First-principles data

According to r2SCAN+U+rVV10, KMnO2 (space group #63) has a unit cell volume of 204.3 Å³ and a number of formula units Z of 4.

At the r²SCAN level, Hf4NiRh (space group #216) shows a unit cell volume (Z = 16) of 1773 Å³ and a volume per atom of 18.47 Å³.

According to PBEsol, ZrTa2Si9C12 (space group #157) has a unit cell volume (Z = 1) of 275.6 Å³.

According to HSEsol, GaPSe2S2 (space group #16) has a unit cell volume (12 atoms) of 345.1 Å³.

At the PBE level, TaP (space group #187) shows a unit cell volume of 31.93 Å³ and a number of atoms in the cell of 2.

According to r2SCAN+rVV10, Mo3Se4Te2 (space group #8) has a unit cell volume of 401.9 Å³, a number of formula units Z of 2 and a volume per atom of 22.33 Å³.

At the r²SCAN level, V3AlC2 (space group P63/mmc) shows a unit cell volume (Z = 2) of 130.6 Å³ and a volume per atom of 10.88 Å³.

According to r²SCAN, IrB3S3 (space group #36) has a unit cell volume (Z = 4) of 341.3 Å³.

At the r²SCAN level, ThGeO4 (space group #125) shows a unit cell volume of 151.6 Å³ and a number of atoms in the cell of 12.

According to PBEsol, InB2As3 (space group #156) has a unit cell volume (6 atoms) of 106.2 Å³ and a volume per atom of 17.71 Å³.

At the PBE level, LiAlO2 (space group R-3m) shows a unit cell volume (hexagonal axes) of 119.9 Å³ and a number of formula units Z of 3.

According to HSE03, Sr3ScPt4 (space group #123) has a unit cell volume of 182.7 Å³ and a number of formula units Z of 1.